Computed values

1. Al2Te2Se (C2221, #20): r2SCAN+rVV10 calculated energy band gap 2.1 eV
2. intermetallic AgAu7Al2 (I4/mmm, #139): DFT-r2SCAN calculated energy band gap 0.0 eV
3. lanthanum zinc ruthenium oxide (La2ZnRuO6) (P21/m, #11): DFT-HSE06 calculated energy band gap 1.9 eV
4. ZnIn0.5Al1.5Te4 (I-4, #82), random solid solution: DFT-HSE06 calculated energy band gap 2.2 eV
5. Ta2Mo2S7Te (P3m1, #156), +1% [1-100] uniaxial strain, lateral dimensions fixed: rev-vdW-DF2 calculated energy band gap 0.0 eV
6. Li2HgSnSeTe3 (Cm, #8), under uniaxial strain of +0.8% in the [010] direction: DFT-HSE06 calculated energy band gap 1.2 eV
7. Rb3La3PuS8 (R-3m): DFT-HSE06 calculated energy band gap 2.0 eV
8. C18H10S2 (P21/c, #14): DFT-HSE06 calculated energy band gap 3.0 eV
9. S (C2221): HSE03 calculated energy band gap 2.4 eV [measured: S (native sulfur, Fddd): band gap = 2.6 eV (approximate)]
10. actinium iron iridium oxide (Ac2FeIrO8) (P-1, #2): DFT-HSE06 calculated energy band gap 1.3 eV
11. SrAu2(NH3)2 (C2/m, #12): DFT-HSE06 calculated energy band gap 0.0 eV
12. BaCa3S4 (Cmmm), P-1 order: DFT-HSE06 calculated energy band gap 3.2 eV
13. Na5Li(C2O4)3 (P-1, #2): DFT-HSE06 calculated energy band gap 5.0 eV
14. potassium strontium titanium phosphide (K4Sr2TiP4) (Cc, #9): DFT-HSE06 calculated energy band gap 2.1 eV
15. barium gold telluride (BaAuTe2) (I-42d, #122): r2SCAN+rVV10 calculated energy band gap 0.0 eV
16. RbKCu2F8 (I-4): DFT-HSE06 calculated energy band gap 3.9 eV
17. manganese aluminum chromium oxide (Mn3Al4Cr2O12) (C2/m, #12): DFT-HSE06 calculated energy band gap 4.5 eV
18. Ba2NH (P-3m1, #164): HISS+SOC calculated energy band gap 2.7 eV
19. iridium molybdenum silicide (Ir2MoSi) (P4/mmm, #123): DFT-HSE06 calculated energy band gap 0.0 eV
20. WSn3S2Se6 (P3m1, #156): DFT-HSE06 calculated energy band gap 0.0 eV
21. intermetallic Ti5Pt (Cmmm, #65): MS-B86bl calculated energy band gap 0.0 eV
22. intermetallic TaNb (P21/m, #11): HSEsol calculated energy band gap 0.0 eV
23. Cd6S2Te3Se (P1, #1), with the lattice vectors of Hg6S2Te3Se: DFT-HSE06 calculated energy band gap 1.4 eV
24. ZrTeO5 (C2/c): DFT-HSE06 calculated energy band gap 3.7 eV